First-principles data

LaSeS (space group P2$_{1}$/c, #14) by r2SCAN+rVV10 => total magnetic moment per formula unit 0.00 μB
intermetallic Cs$_{5}$La$_{2}$Th$_{10}$Ga$_{30}$ (space group P6/mmm, #191) by r2SCAN+rVV10 => total spin moment 0.00 μB per formula unit
silver platinum zirconium oxide (Ag$_{2}$PtZrO$_{5}$) (space group Pnma, #62) by r2SCAN => net magnetic moment 0.00 μB/formula unit
CoPd2Pt8 (space group C2/m) by r2SCAN => magnetic moment 4.77 μB/formula unit
manganese cobalt sulfide (MnCoS$_{2}$) (space group R-3m, #166) by PBEsol (remark: other calculations of this phase find no net moment) => net moment per formula unit 4.41 μB
A15 Nb$_{3}$Si by r2SCAN => total magnetic moment 0.00 μB per formula unit
RuCo3GeSi3 (space group R3) by LDA (remark: another spin order may be lower) => magnetic moment 0.66 μB/formula unit
PbRuTeO$_{6}$ (space group P312, #149) by r2SCAN => net moment 0.00 μB per formula unit
KFeHf2O6 (space group Amm2) by WC (remark: not the ground state) => net moment per formula unit 5.0 μB
green phase BaEr$_{2}$CuO$_{5}$ by PBE0 (remark: in its own antiferromagnetic order; 4f moments left out) => net moment 0.00 μB/formula unit
SrMgMnPt2 (space group I-4m2) by LDA+SOC (remark: not the ground state) => magnetic moment 4.18 μB/formula unit
CsHgSbSe$_{3}$ (space group P2$_{1}$/c, #14) by r2SCAN+rVV10 => magnetic moment 0.00 μB/formula unit
orthorhombic perovskite ScVO$_{3}$ by r2SCAN+rVV10 (remark: other calculations of this phase find no net moment) => net moment 2.0 μB per formula unit
intermetallic Ca$_{8}$Pd (space group Fm-3m, #225) by PBEsol => magnetic moment 0.00 μB/formula unit
calcium ruthenium hydride (Ca$_{2}$RuH$_{6}$) (space group Fm-3m, #225) by PBE => net magnetic moment 0.00 μB per formula unit
palladium zirconium fluoride (PdZrF$_{6}$) (space group R-3, #148) by r2SCAN => total magnetic moment 0.00 μB/formula unit